In3Al2GaSb6 [P31m] by sX-LDA -> volume of the unit cell (Z = 1) 368.5 Å³
Ti3ReNi2 [P4/mmm] by SevenNet-l3i5 (machine-learned potential) (remark: doubtful: it relaxed to a cell whose proportions differ from the given one's by over 8%) -> cell volume 84.75 Å³, number of formula units Z 1, volume per atom 14.12 Å³
HfO2 [P42/nmc] by PBE -> unit cell volume 66.80 Å³, number of atoms in the cell 6
Ni [Pm-3n] by PBEsol -> unit-cell volume 85.02 Å³, number of atoms in the cell 8
InGa4AlN3As3 [P3] by BEEF-vdW -> unit cell volume (12 atoms) 216.6 Å³
Na3AuHg2Pb2 [C2/m] by r2SCAN -> volume of the conventional unit cell (Z = 2) 425.9 Å³, volume per atom 26.62 Å³
SrAl2ZrO6 [P4/mmm] by PBE -> unit cell volume 103.4 Å³, number of atoms in the cell 10
HfWN [P31m] by LDA -> cell volume V (9 atoms) 117.2 Å³
CuWO4 [Cmmm] by r²SCAN+U -> unit cell volume (12 atoms) 137.9 Å³, volume per atom 11.49 Å³
Y4PdZn2Al [R-3m] by r2SCAN -> conventional cell volume (hexagonal axes) 540.5 Å³, number of formula units Z 3
Rh4Ni [I4/m] by MACE-MPA-0 (machine-learned potential) -> unit cell volume 136.5 Å³, number of atoms in the cell 10
Ni2Au8Zn [C2/m] by r2SCAN -> unit-cell volume 350.9 Å³, number of atoms in the cell 22, volume per atom 15.95 Å³
Ir2CoPt [R3m] by MACE-MPA-0 (machine-learned potential) -> cell volume (hexagonal axes) 169.1 Å³, number of atoms in the cell 12, volume per atom 14.09 Å³
MgY2 [P4/mmm] by PBEsol -> unit cell volume 168.7 Å³, number of atoms in the cell 6
ScNiSn [F-43m] by PET-OMAD-S (machine-learned potential) -> conventional cell volume (Z = 4) 225.2 Å³
GaB3N2P2 [P-6m2] by rev-vdW-DF2 -> conventional cell volume 111.1 Å³, number of formula units Z 1, volume per atom 13.89 Å³